First-principles data

rock-salt VO (Fm-3m) was studied in MS2, where its unit cell volume (8 atoms) equals 77.20 Å³. Within DFT-LDA, B1 In1 P1 Sb1 (P2₁/m, no. 11) is found to have a unit cell volume of 161.2 Å³ and a number of formula units Z of 2. B1 Sb1 (F4̄3m, no. 216) was studied in PET-OMAD-S+D3(BJ) (machine-learned potential), where its unit cell volume equals 138.6 Å³, its number of formula units Z equals 4 and its volume per atom equals 17.32 Å³. Within GGA-PBE, CuAu-I-type GaSb₀.₅As₀.₅ is found to have a unit cell volume (4 atoms) of 107.3 Å³. Within SOGGA11, CaNiCuSi2 (I-4m2) is found to have a unit cell volume of 170.5 Å³ and a number of formula units Z of 2. C5 Mo4 Si1 W2 (P3m1, no. 156) was studied in PET-OMat-S (machine-learned potential), where its unit cell volume equals 134.0 Å³, its number of atoms in the cell equals 12 and its volume per atom equals 11.16 Å³. Ag1 Au1 Bi2 Sr2 (P4̄m2, no. 115) was studied in r²SCAN+D3(BJ), where its unit cell volume (6 atoms) equals 179.1 Å³. Al5N2P2As (R3m) was studied in HSE06 hybrid DFT, where its unit cell volume (hexagonal axes, 30 atoms) equals 495.4 Å³ and its volume per atom equals 16.51 Å³.